{"compound": "Al8Ta6O27F", "space_group": "P1", "method": "HSE06", "theoretical band gap with spin-orbit coupling [eV]": 1.38}
{"compound": "Sc2RuC2", "space_group": "P4/mbm", "method": "r2SCAN", "mean Bader charge (Sc) [e]": 1.57, "mean Bader charge (Ru) [e]": -0.48, "mean Bader charge (C) [e]": -1.33}
{"compound": "D03 Fe3Ge", "system": "ε_[111] = +0.5%, uniaxial", "method": "PBEsol+DMFT", "largest lasting moment of a d shell in the paramagnet [μB]": 2.353, "largest instantaneous moment of a d shell [μB]": 2.609}
{"compound": "Na2HgO2", "space_group": "I4/mmm", "method": "r2SCAN", "nearest neighbours (Hg–O) [Å]": 1.98, "nearest neighbours (Na–O) [Å]": 2.32}